Mg2TiSiN4 in Pmn21, +1% biaxial strain in the (001) plane by PET-MAD-S 1.6 (machine-learned potential) -> atomic volume 11.6 Å³/atom
CdMg2SeTe2 in C222 by SevenNet-l3i5 (machine-learned potential) -> atomic volume 28.8 Å³/atom
Sr4Bi2O in I4/mmm by r²SCAN+rVV10 -> atomic volume 31.1 Å³/atom
Y2Cr3Sn5 in Pmmn by r2SCAN -> atomic volume 22.4 Å³/atom
KAlGe in P-6m2 by PBEsol+D3(BJ) -> atomic volume 27.2 Å³/atom
Mg2Cd3ZnO6 in P2/m by SevenNet-l3i5 (machine-learned potential) -> atomic volume 12.4 Å³/atom
CsTl3(SeO3)2 in P-3 by r2SCAN -> atomic volume 21.5 Å³/atom
TiPd2 in I4/mmm, +1% strain applied along the [100] axis by r2SCAN -> atomic volume 15.2 Å³/atom
La2Bi2OS4F in P-4m2 by r2SCAN -> atomic volume 22.1 Å³/atom
TaPt8 in I4/mmm, +0.8% uniaxial strain along [100] by r²SCAN+D3(BJ)-ATM -> atomic volume 15.4 Å³/atom
GaAl2N2P in P2_1 by r2SCAN -> atomic volume 13.3 Å³/atom
BaIn2SnO6 in R3 by SevenNet-l3i5 (machine-learned potential) -> atomic volume 14.8 Å³/atom